Computed values

Q: What does DFT-PBEsol give for Ni$_{6}$VTi [Cmmm, no. 65]?
A: The conventional cell volume is 176.6 Å³ and the number of atoms in the cell is 16.

Task: estimate the DFT-r2SCAN result for AlNiTh [P$\bar{6}$2m, no. 189].
Answer: conventional cell volume (Z = 3) 174.0 Å³

Q: What does DFT-r2SCAN give for Sn$_{3}$InLu$_{2}$O$_{6}$ [C2/m, no. 12]?
A: The conventional cell volume is 391.8 Å³ and the number of formula units Z is 2.

Q: What does DFT-r2SCAN give for SnCs$_{2}$H$_{2}$Br$_{4}$ [C2/m, no. 12]?
A: The conventional cell volume (Z = 2) is 618.5 Å³.